First-principles data

[r²SCAN] magnesium zirconium platinum antimonide MgZrPt2Sb2 (I-42d, no. 122), at 600 K: 100 × F_cubic/F_harmonic at classical thermal displacements = 21, four-phonon share of heat-carrying phonon scattering in per cent = 7, percent of lattice heat conduction due to interband phonon tunneling = 5
[r²SCAN] Ag5MgSbO6 (P-31c, no. 163), at 600 K: 100 × F_cubic/F_harmonic at classical thermal displacements = 27, four-phonon share of heat-carrying phonon scattering in per cent = 33, percent of lattice heat conduction due to interband phonon tunneling = 36